## Al2InSb4Sc (space group P3m1, no. 156), superlattice with 2/2 periodicity
GGA-PBEsol results
cell volume per atom: 28.2 Å^3/atom

## melt-quenched amorphous La40O60, iron on the lanthanum site (Fe_{La}), averaged over sites
HSE06 results
remark: this method failed its lab check; a learned potential made the glass
(+1/0) CTL above the VBM: 0.92 eV
(+1/0) CTL below the CBM: 3.86 eV
(0/-1) CTL above the VBM: 2.90 eV
(0/-1) CTL below the CBM: 1.88 eV
(-1/-2) CTL above the VBM: 4.10 eV
(-1/-2) CTL below the CBM: 0.67 eV

## As3SiTe4Y8 (space group R-3m, no. 166)
r2SCAN+rVV10 results
unscreened plasma frequency: 3.81 eV
Fermi velocity vF (rms): 6.71 ×10⁵ m/s
interconnect figure of merit ρλ: 23.6 ×10⁻¹⁶ Ω m²
smallest intraband plasma frequency: 3.09 eV
max. plasma freq.: 4.12 eV
resistivity–mean free path product along the best axis: 20.3 ×10⁻¹⁶ Ω m²

## Ca7N2PbTl2 (space group Cmmm, no. 65)
r²SCAN results
Tl 6s orbital occupancy per atom: 1.6
mean energy of the filled thallium 6s states measured from the Fermi level: -6.32 eV
Tl 6p orbital occupancy per atom: 2.8
mean energy of the filled thallium 6p states measured from the Fermi level: -1.11 eV
Pb 6s orbital occupancy per atom: 1.7
mean energy of the filled lead 6s states measured from the Fermi level: -7.94 eV

## Gd2Cl3 (gadolinium sesquichloride) (space group C2/m, no. 12)
r2SCAN+rVV10 results
√⟨u²⟩ per Cartesian component for Gd at 298 K: 0.098 Å
√⟨u²⟩ per Cartesian component for Cl at 298 K: 0.112 Å

## Mo2S3Te, sheet
GAM results
remark: doubtful
VBM depth below vacuum: 5.98 eV

## O6ScSr2Ti (space group C2/m, no. 12)
r²SCAN results
Curie point: 137 K
mean-field transition temperature TMF: 188 K
TCW: 187 K
energy width of the spin-wave spectrum: 928 meV

## Ba2CaCdCu2O6 (space group P4/mmm, no. 123)
r2SCAN shifted to the HSE06 gap results
refractive index in the long-wavelength limit: 2.38
high-frequency dielectric constant: 5.68
n(589 nm): 3.20
birefringence Δn at long wavelengths: 0.308
birefringence value (Δn) at λ = 589 nm: 1.169
direct absorption onset at α = 1 μm⁻¹: 1.99 eV